Al4 Cr1 [I4/m] was studied in PBEsol, where its net magnetic moment per formula unit equals 0.45 μB.
Si1 Ti2 V1 [Fm$\bar{3}$m] was studied in PBE, where its net magnetic moment per formula unit equals 0.00 μB.
Rb2 Se4 Sn1 Zn1 [Fddd] was studied in r2SCAN, where its net magnetic moment per formula unit equals 0.00 μB.
Within r2SCAN, As3 Ca1 Fe5 [P2$_{1}$/m] is found to have a net magnetic moment per formula unit of 3.62 μB.